r²SCAN+rVV10 predicts that CsMo$_2$O$_6$ [R3m, No. 160] has a cell volume (hexagonal axes, Z = 6) of 820.3 Å³.
DFT-r2SCAN gives BaSBr [Immm, No. 71] a unit cell volume of 426.1 Å³ and a number of atoms in the cell of 12.